According to DFT (r2SCAN), triclinic Ir2Bi4O11 (space group P-1) has an average Bader charge of Bi of 1.97 e, an average Bader charge of Ir of 2.07 e and an average Bader charge of O of -1.09 e. According to DFT (r2SCAN), tetragonal ZnMg6CaO8 (space group P4/mmm) (at 300 K) has a lattice thermal conductivity along the a axis within a single 100 nm grain of 6.6 W m-1 K-1, a κ_L along b in a single 100 nm grain of 6.6 W m-1 K-1 and a lattice contribution to the thermal conductivity along c within one grain of size 100 nm of 6.0 W m-1 K-1. At the G0W0@r2SCAN (with r2SCAN's spin-orbit coupling added) level, tetragonal AgBaTeF (space group P4/nmm) shows a calculated minimum direct band gap (G0W0+SOC) of 2.61 eV and a calculated energy difference between the lowest direct and fundamental quasiparticle gaps (G₀W₀ including spin–orbit coupling) of 0.00 eV. At the DFT (PBEsol) level, monoclinic Ag2Te2Se (space group C2/m) shows a D(E) averaged from about 0.2 eV below to about 0.2 eV above E_F of 0.525 states/eV per atom. At the DFT (r2SCAN) level, VSeCl (space group I-4m2) shows a volume of 21.9 A^3/atom. At the r2SCAN+rVV10 level, monoclinic Y2CaTe4 (space group P2/m) (remark: the crystal is unstable) shows a reaction energy for loss of solid Te of 1.48 eV per Te atom. According to DFT (r2SCAN), tetragonal NpCeO2Te (space group I4mm) has an in-plane (ab) electron effective mass of 2.5 m_e and an electron effective mass along c of 18 m_e. At the hybrid DFT (HSE06) level, a (1 1 1) slab of orthorhombic NiNa3H5 (space group Cmcm) (outermost layer Na, subsurface Na and 2 H, from the bulk band edges) shows a surface electron affinity χ of 1.42 eV. At the DFT (r2SCAN) level, monoclinic SmNaP4O12 (space group P2_1/c) shows a m_h* (⊥ ab plane) of 4.2 m_e and a hole mass along the b-axis of 11 m_e. According to DFT (r2SCAN), MgTiRhAl (space group F-43m) (remark: signs depend on the cell's orientation) has a piezoelectric coefficient e14 of -0.28 C/m². At the r2SCAN+rVV10 level, CuHgSCl (space group Pmma) shows a density of states effective mass of holes of 3.5 m_e, an effective DOS N_v (T = 300 K) of 1.6e+20 cm^-3 and an energy spacing of the two uppermost valence bands of 0.00 eV. At the DFT (r2SCAN) level, orthorhombic Zn5Zr6Mg (space group Immm) shows an unscreened plasma frequency of 1.90 eV, a Fermi-surface rms average of v_F of 3.55 ×10⁵ m/s, an interconnect figure of merit ρλ of 50.9 ×10⁻¹⁶ Ω m², a lowest free-carrier plasma energy of 1.73 eV, a largest principal value of ω_p of 2.01 eV and a resistivity scaling figure of merit ρλ for the best axis of 45.9 ×10⁻¹⁶ Ω m².